With PET-MAD-S 1.6 (machine-learned potential), we obtain for Pb3Se2Te (space group Immm) a unit-cell volume (12 atoms) of 378.1 Å³ and a volume per atom of 31.51 Å³.

Calculations on SrMg2Bi2 (space group P-3m1, No. 164) with HSE06 yield a volume of the unit cell of 160.2 Å³ and a number of atoms in the cell of 5.

With r²SCAN, we obtain for durangite (NaAl(AsO4)F) a cell volume V of 353.6 Å³ and a number of atoms in the cell of 32.

Calculations on NaSbAt4 (space group C2/m, No. 12) with r²SCAN+rVV10 yield a unit cell volume of 494.2 Å³, a number of atoms in the cell of 12 and a volume per atom of 41.18 Å³.

With r²SCAN, we obtain for FeCo2AlC (space group P4/mmm, No. 123) a cell volume (5 atoms) of 51.75 Å³ and a volume per atom of 10.35 Å³.

Calculations on CoNi (space group R-3m, No. 166) with LDA yield a conventional cell volume (hexagonal axes) of 60.11 Å³, a number of atoms in the cell of 6 and a volume per atom of 10.02 Å³.

With PBEsol, we obtain for YVGe (space group P4/nmm, No. 129) a unit cell volume of 113.1 Å³ and a number of formula units Z of 2.

Calculations on Er6Al2Ge7 (space group C2/m, No. 12) with r²SCAN yield a cell volume V of 621.6 Å³ and a number of atoms in the cell of 30.

With PBEsol, we obtain for Sc4In3AlN8 (space group Pm, No. 6) a unit cell volume of 182.0 Å³ and a number of atoms in the cell of 16.

With PBEsol, we obtain for BaSrSn2N4 (space group I-4, No. 82) a volume of the conventional unit cell of 279.7 Å³ and a number of formula units Z of 2.

Calculations on Mg4SnSiO8 (space group F-43m, No. 216) with SCAN yield a conventional cell volume of 575.6 Å³ and a number of formula units Z of 4.

Calculations on RaHgAs2O7 (space group P-1, No. 2) with r²SCAN yield a unit-cell volume of 345.0 Å³, a number of formula units Z of 2 and a volume per atom of 15.68 Å³.

Calculations on As (arsenic) (space group Cmce, No. 64) with LDA (remark: doubtful: it relaxed to a cell whose proportions differ from the given one's by over 8%) yield a cell volume (8 atoms) of 168.3 Å³.

With PBE+D3(BJ), we obtain for antiperovskite Ca3PbO a volume of the conventional unit cell of 111.1 Å³ and a number of atoms in the cell of 5.

Calculations on LiAgInGaS4 (space group C2, No. 5) with optB88-vdW yield a conventional cell volume (16 atoms) of 369.7 Å³.

With PBE, we obtain for CoAgSi2 (space group Pmn21) a volume of the conventional unit cell (Z = 2) of 114.0 Å³.

With r²SCAN, we obtain for NaTaWO6 (space group R3, No. 146) a volume of the conventional unit cell (hexagonal axes) of 386.1 Å³ and a number of atoms in the cell of 27.

Calculations on PbSi7 (space group I-42m, No. 121) with PET-MAD-S 1.6 (machine-learned potential) yield a cell volume of 355.8 Å³ and a number of formula units Z of 2.

With PBEsol, we obtain for NbWO5 (space group C2/c, No. 15) a conventional cell volume (Z = 4) of 337.6 Å³.

Calculations on Ba2TiNbS6 (space group P-3m1) with LDA yield a volume of the unit cell of 216.9 Å³ and a number of formula units Z of 1.

With PBE, we obtain for MgPbB4C4 (space group P2/m, No. 10) a unit-cell volume of 111.5 Å³ and a number of atoms in the cell of 10.

Calculations on TbV4Ge2 (space group P42/mnm, No. 136) with PBE yield a unit cell volume (14 atoms) of 233.2 Å³ and a volume per atom of 16.66 Å³.

Calculations on Sm3InC (space group Pm-3m) with r²SCAN yield a conventional cell volume of 128.9 Å³ and a number of atoms in the cell of 5.

With Stillinger-Weber (force field), we obtain for CdZnTe2 (space group P-4m2, No. 115) a cell volume of 124.2 Å³, a number of formula units Z of 1 and a volume per atom of 31.05 Å³.

Calculations on Li4SnS3 (space group R-3m, No. 166) with r²SCAN yield a unit cell volume (hexagonal axes) of 433.0 Å³ and a number of atoms in the cell of 24.

With WC, we obtain for InAlPAs (space group Pmm2) a unit-cell volume of 97.12 Å³ and a number of formula units Z of 1.

With PBEsol, we obtain for LaYMn2Al6 (space group Fm-3m, No. 225) a cell volume V (40 atoms) of 750.6 Å³.

Calculations on V5CN4 (space group R-3m, No. 166) with PBEsol yield a unit-cell volume (hexagonal axes, Z = 3) of 255.3 Å³.

With r²SCAN+U, we obtain for MnVO3 (space group Cmcm, No. 63) a cell volume (Z = 4) of 296.4 Å³.

With r²SCAN+D3(BJ), we obtain for YBr3 (yttrium bromide) (space group C2/m, No. 12) a cell volume V (16 atoms) of 558.3 Å³.

With r²SCAN, we obtain for ScIr3 (space group P4/mmm, No. 123) a volume of the conventional unit cell of 301.6 Å³, a number of atoms in the cell of 20 and a volume per atom of 15.08 Å³.

Calculations on WS3 (tungsten trisulfide) (space group P-1, No. 2) with rVV10 yield a cell volume V (8 atoms) of 160.5 Å³ and a volume per atom of 20.06 Å³.